1. SnMoO2 (space group P2/c): r2SCAN+U+rVV10 net moment per formula unit 0.00 μB
2. TiMgLaN3 (space group Pna2_1, no. 33): r²SCAN total spin moment 0.00 μB per formula unit
3. KB3H (space group I4/mmm, no. 139): r²SCAN magnetic moment per formula unit 0.00 μB
4. double perovskite Ca3TeO6: r2SCAN+rVV10 net magnetic moment 0.00 μB per formula unit
5. TlTaNb12O33 (space group Pmmm): r²SCAN net magnetic moment 0.00 μB/formula unit
6. ZrTe2 (space group P-3c1, no. 165): r2SCAN+rVV10 magnetic moment 0.00 μB per formula unit
7. Rb3BO3 (space group R-3c, no. 167): PBE magnetic moment 0.00 μB/formula unit
8. IrEuGe2 (space group Cmcm, no. 63): r²SCAN net magnetic moment 0.00 μB/formula unit
9. ZrRuMnAl (space group F-43m): PBEsol (remark: another spin order may be lower) total magnetic moment per formula unit 1.98 μB
10. CrTi2C3 (space group P-3m1, no. 164): r²SCAN magnetic moment 0.00 μB per formula unit
11. MnLaSrO4 (space group I4mm, no. 107): r2SCAN+U+rVV10 (remark: the magnetic order is undecided) magnetic moment 4.00 μB/formula unit
12. VCs3Se4 (space group I-43m, no. 217): PBE net magnetisation 0.00 μB per formula unit